Calculated properties

## SrZrGeO5 (space group C2/c), at 300 kelvin
r²SCAN results
intragrain lattice thermal conductivity along a for a grain size of 100 nm: 2.0 W/m·K
lattice contribution to the thermal conductivity along b within one grain of size 100 nm: 1.7 W/m·K
lattice thermal conductivity along the c axis within a single 100 nm grain: 2.0 W/m·K

## TlRe3Se4Cl2 (space group P-1), interstitial H, in the growth that favours it most
r2SCAN+rVV10 with HSE06 band edges results
midgap formation energy: 1.88 eV

## NbRuP(001) slab (space group Pnma), Nb termination above P
r²SCAN results
outward relaxation of surface Nb atoms relative to the slab center: -0.16 angstrom

## NaCl-type holmium monosulfide
r²SCAN results
Ho-5d N(EF) per eV per Ho atom: 0.68
S-3p N(EF) per eV per S atom: 0.077

## (In0.75Ga0.25)2O3 (space group R-3c), statistically disordered mixed crystal
HSE06 results
calculated electronic band gap: 2.93 eV

## Ca2PtAuN (space group P4/mmm)
r²SCAN results
bulk modulus B0: 86 GPa

## primitive tetragonal DyRh4B4
r²SCAN results
phonon contribution to the Helmholtz free energy (T = 50 K): 53 meV atom⁻¹
phonon contribution to the Helmholtz free energy (T = 100 K): 51 meV atom⁻¹
phonon contribution to the Helmholtz free energy (T = 200 K): 38 meV atom⁻¹
phonon contribution to the Helmholtz free energy (T = 298 K): 17 meV atom⁻¹
phonon contribution to the Helmholtz free energy (T = 600 K): -88 meV atom⁻¹
phonon contribution to the Helmholtz free energy (T = 1000 K): -283 meV atom⁻¹

## Sc5Au2Si2 (space group Cmce)
r²SCAN results
density of states at the Fermi level with spin-orbit coupling: 0.69 per eV per atom

## Fe5Co2Pd (space group I-4m2)
r²SCAN results
mean density of states in a window of roughly ±0.2 eV centred on EF: 0.687 states/eV per atom
spin polarization near the Fermi level: -65.05 %
maximum local spin moment: 2.934 Bohr magnetons

## Ti3Co4Zn(12-38) slab (space group R-3m)
r²SCAN results
E_surf: 2.68 J/m2

## Li2CeHfSe4 (space group P2/m)
HSE06 results
calculated electronic band gap: 0.00 eV

## NdNiSn (space group Pnma)
r²SCAN results
superconducting energy gap in the absence of 4f moments: 0.17 meV
relative spread of the superconducting gap, neglecting 4f magnetic moments: 29 %
London penetration depth λL without 4f magnetic moments: 86 nm
superconducting coherence length without 4f magnetic moments: 230 nm
Sommerfeld constant γ including the electron-phonon factor (1 + λ): 8.9 mJ/(K² mol of formula units)
density of states at the Fermi level for both spins: 0.82 per eV per atom

## CsF(110)/Ba2PdF6(100) heterointerface, lattice match 2
r2SCAN+rVV10 with HSE06 band edges results
valence-band edge of CsF above that of Ba2PdF6: -1.02 eV
conduction-band edge of CsF above that of Ba2PdF6: 2.30 eV

## P63mc ZnO(10-10) on R-3c RhF3(01-12)
r2SCAN+rVV10 results
ideal work of separation: 1.37 J/m2
shortest interfacial contact distance: 1.93 angstrom
dipole-induced potential shift at the interface: -2.16 eV

## Mg3Pt12Si (space group P4/mmm)
r²SCAN results
density of states at the Fermi level with spin-orbit coupling: 0.84 per eV per atom
cohesive energy with SOC: 5.00 eV per atom

## Mg14InBi (space group P-6m2)
r²SCAN results
optical dielectric constant (real part, 633 nm): -32
Im(ε) at 633 nm: 18